LDA predicts that TiAu2Al [Fm-3m] (on the lattice of ScAu2Al) (remark: doubtful) has an average electron speed at the Fermi level of 4.058 10⁵ m/s.
WC gives CsCl-type AgLi (remark: doubtful) an average electron speed at the Fermi level of 8.779 10⁵ m/s.